{"compound": "TiO(SO4)", "space_group": "Pnma", "method": "DFT-r2SCAN", "volume of the conventional unit cell (28 atoms) [Å³]": 384.4, "volume per atom [Å³]": 13.73}
{"compound": "GaInRb2Se4", "space_group": "I-42m, #121", "method": "AM05", "unit cell volume (16 atoms) [Å³]": 481.9}
{"compound": "VS", "space_group": "Pnma, #62", "method": "DFT-PBEsol", "unit cell volume (8 atoms) [Å³]": 104.1}
{"compound": "Ru5La10Cl4", "space_group": "C2/m, #12", "method": "r2SCAN+rVV10", "unit cell volume [Å³]": 1089, "number of formula units Z": 2}
{"compound": "α-Al4SiC4", "method": "DFT-PBEsol", "cell volume (18 atoms) [Å³]": 202.0}
{"compound": "Mo3S2Te4", "space_group": "P3m1, #156", "method": "vdW-DF-cx", "unit cell volume [Å³]": 209.9, "number of formula units Z": 1}
{"compound": "SnSrTe2", "space_group": "Cm, #8", "method": "DFT-r2SCAN", "conventional cell volume [Å³]": 289.7, "number of formula units Z": 2}
{"compound": "AlPdLu", "space_group": "P-62m, #189", "method": "r2SCAN+rVV10", "unit cell volume [Å³]": 168.3, "number of atoms in the cell": 9, "volume per atom [Å³]": 18.70}
{"compound": "Al3Mo", "space_group": "P4/mmm, #123", "method": "DFT-HSE06", "conventional cell volume (4 atoms) [Å³]": 62.43}
{"compound": "GaAuHf", "space_group": "P-6m2, #187", "method": "vdW-DF-C09", "cell volume V [Å³]": 105.8, "number of formula units Z": 2}
{"compound": "MnS", "space_group": "P63/mmc", "method": "SevenNet-l3i5 (machine-learned potential)", "cell volume V [Å³]": 67.20, "number of formula units Z": 2}
{"compound": "SrBa2SeO6", "space_group": "Fm-3m, #225", "method": "DFT-HSE06", "unit cell volume (Z = 4) [Å³]": 583.2}
{"compound": "AuPF4", "space_group": "Cmmm, #65", "method": "r2SCAN+D3(BJ)", "unit-cell volume [Å³]": 180.6, "number of formula units Z": 2, "volume per atom [Å³]": 15.05}
{"compound": "UB2O6", "space_group": "C2/c, #15", "method": "PBEsol+U+D4", "cell volume V [Å³]": 456.2, "number of atoms in the cell": 36, "volume per atom [Å³]": 12.67}
{"compound": "In8AgPt6", "space_group": "R-3, #148", "method": "DFT-r2SCAN", "cell volume V (hexagonal axes, Z = 3) [Å³]": 899.1, "volume per atom [Å³]": 19.98}
{"compound": "Pd3PtNb2", "space_group": "Pmm2, #25", "method": "DFT-PBEsol", "volume of the conventional unit cell [Å³]": 91.91, "number of formula units Z": 1, "volume per atom [Å³]": 15.32}
{"compound": "NpRb2O4", "space_group": "I4/mmm, #139", "method": "DFT-r2SCAN", "unit-cell volume [Å³]": 260.5, "number of atoms in the cell": 14}
{"compound": "In3Sc10Te3", "space_group": "P-62m, #189", "method": "DFT-PBEsol", "cell volume V [Å³]": 357.9, "number of formula units Z": 1}
{"compound": "InN", "space_group": "P-6m2, #187", "method": "DFT-PBE", "unit cell volume (2 atoms) [Å³]": 27.23, "volume per atom [Å³]": 13.61}
{"compound": "I-type Ir2YbSi2", "method": "DFT-r2SCAN", "volume of the unit cell [Å³]": 163.4, "number of formula units Z": 2}
{"compound": "vacancy-ordered double perovskite SnRb2Cl6", "method": "DFT-PBE", "conventional cell volume (Z = 4) [Å³]": 1139}
{"compound": "HfPbRb2Se4", "space_group": "P2/m, #10", "method": "PET-OMat-S (machine-learned potential)", "unit cell volume (8 atoms) [Å³]": 249.4}
{"compound": "AuAg2Mg3Sc2", "space_group": "P-4m2, #115", "method": "DFT-r2SCAN", "unit-cell volume (8 atoms) [Å³]": 155.0}
{"compound": "OsAs2", "space_group": "I4/mcm, #140", "method": "DFT-r2SCAN", "unit-cell volume (12 atoms) [Å³]": 196.2}
{"compound": "Al7Ni", "space_group": "Fm-3m, #225", "method": "DFT-PBEsol", "cell volume V (32 atoms) [Å³]": 478.0}
{"compound": "ZnAlPSe", "space_group": "Pmm2", "method": "DFT-r2SCAN", "unit cell volume [Å³]": 86.16, "number of formula units Z": 1, "volume per atom [Å³]": 21.54}
{"compound": "LiNaCl2", "space_group": "P-4m2, #115", "method": "r2SCAN0", "volume of the unit cell [Å³]": 97.60, "number of formula units Z": 1, "volume per atom [Å³]": 24.40}
{"compound": "CaSO4", "space_group": "P42/mcm, #132", "method": "DFT-r2SCAN", "volume of the conventional unit cell [Å³]": 160.1, "number of formula units Z": 2, "volume per atom [Å³]": 13.34}
{"compound": "CoNiLiO4", "space_group": "Imma, #74", "method": "DFT-r2SCAN", "volume of the conventional unit cell (Z = 4) [Å³]": 250.9}
{"compound": "C33H34BLiN2O6", "space_group": "P1, #1", "method": "r2SCAN+rVV10", "unit cell volume (Z = 1) [Å³]": 702.2}
{"compound": "AlIn3Sb3As", "space_group": "R3m", "method": "MACE-MPA-0 (machine-learned potential)", "volume of the conventional unit cell (hexagonal axes) [Å³]": 786.2, "number of formula units Z": 3}
{"compound": "AlSc4YN6", "space_group": "C2/m, #12", "method": "PET-MAD-S 1.6 (machine-learned potential)", "volume of the conventional unit cell (Z = 2) [Å³]": 274.3}